At the r²SCAN+U+rVV10 level, CsAgMoBr6 (C2) shows a unit cell volume (18 atoms) of 662.8 Å³ and a volume per atom of 36.82 Å³.

According to r²SCAN, Cs3In3As2 (#166) has a unit cell volume (hexagonal axes) of 846.6 Å³ and a number of atoms in the cell of 24.

At the HSE12+SOC level, ScHfSnN (P-3m1) shows a unit cell volume of 132.9 Å³, a number of formula units Z of 2 and a volume per atom of 16.61 Å³.

According to HSE, AuNi (#221) has a unit cell volume of 27.88 Å³ and a number of formula units Z of 1.

At the HSE06+D3 level, InAlS2Se (#36) shows a unit cell volume (20 atoms) of 471.8 Å³.

At the rVV10 level, ZnGeSe3 (#148) shows a unit cell volume (hexagonal axes) of 710.8 Å³, a number of atoms in the cell of 30 and a volume per atom of 23.69 Å³.

According to r²SCAN, NbNi3 (P63/mmc) has a unit cell volume (Z = 2) of 96.25 Å³.

At the LDA level, TiNb2Pt (#131) shows a unit cell volume (8 atoms) of 130.5 Å³.

According to r²SCAN+rVV10, FeSc2RuTe6 (#7) has a unit cell volume (Z = 2) of 515.0 Å³.

At the GGA-PBE level, YTaO4 (#65) shows a unit cell volume of 160.5 Å³, a number of formula units Z of 2 and a volume per atom of 13.38 Å³.

At the PET-OMat-S (machine-learned potential) level, HfZr2NbO8 (#115) shows a unit cell volume (12 atoms) of 135.8 Å³.

At the SevenNet-0 (machine-learned potential) level, La2AlNiO6 (#12) shows a unit cell volume (Z = 2) of 229.5 Å³.

At the rev-vdW-DF2 level, NbTe2Se (#6) shows a unit cell volume (Z = 2) of 204.4 Å³.

According to BEEF-vdW, fluorite-type CoSi2 has a unit cell volume of 154.1 Å³ and a number of atoms in the cell of 12.

According to r²SCAN+U+rVV10, C2H12Fe2N2O10P2 (#14) has a unit cell volume of 504.0 Å³ and a number of formula units Z of 2.

At the r²SCAN+rVV10 level, Hg5Br2 (#12) shows a unit cell volume (Z = 2) of 392.0 Å³ and a volume per atom of 28.00 Å³.

At the r²SCAN level, C15 TiFe2 (#227) shows a unit cell volume of 318.2 Å³ and a number of atoms in the cell of 24.

At the r²SCAN level, CsLa3F10 (#225) shows a unit cell volume of 1908 Å³ and a number of formula units Z of 8.

At the MACE-MPA-0 (machine-learned potential) level, Mn2Ni3Zn (#123) shows a unit cell volume of 149.0 Å³, a number of formula units Z of 2 and a volume per atom of 12.42 Å³.

At the PET-OMat-S (machine-learned potential) level, Cr3Pt13 (#38) (remark: not the ground state) shows a unit cell volume (32 atoms) of 482.7 Å³ and a volume per atom of 15.08 Å³.

At the GGA-PBE level, HfTiZr2Si4O16 (#5) shows a unit cell volume of 471.0 Å³ and a number of formula units Z of 2.

According to LDA, SnIrPtO6 (#8) (remark: doubtful) has a unit cell volume of 207.8 Å³, a number of atoms in the cell of 18 and a volume per atom of 11.54 Å³.

At the PET-MAD-S 1.6 (machine-learned potential) level, Ti3MoSi2 (P4/mmm) shows a unit cell volume (Z = 1) of 90.48 Å³.

At the r²SCAN+rVV10 level, KCuI4 (#63) shows a unit cell volume (Z = 4) of 893.8 Å³ and a volume per atom of 37.24 Å³.